First-principles data

formula & space group & method & result \\
\hline
ScMg2Pd2Zn2 & C2/m, #12 & r2SCAN & elastic constant (C44) 19.2 GPa; elastic constant (C55) 18.6 GPa; elastic constant (C66) 47.6 GPa; elastic constant (C15) -18.5 GPa; elastic constant (C25) 19.6 GPa; elastic constant (C35) -0.4 GPa \\
La2RhIr3P4 & P-4m2, #115 & r2SCAN & elastic constant (C11) 264 GPa; elastic constant (C12) 110 GPa; elastic constant (C13) 136 GPa; elastic constant (C33) 282 GPa; elastic constant (C44) 93.6 GPa \\